Simulation summary

Hg2CdS3 (mercury cadmium sulfide) (Cc, #9), mercury vacancy; the study of a defect in DD-RSH-CAM (with r2SCAN+rVV10's lattice and size correction); DD-RSH-CAM donor transition level below the conduction band minimum: 0.40 eV
Ag2CdSnSe3S (Cm, #8), silver-site germanium; a hydrogen-like model (on r2SCAN+rVV10's band mass) (remark: a hydrogen-like estimate); DD-RSH-CAM donor transition level below the conduction band minimum: 0.01 eV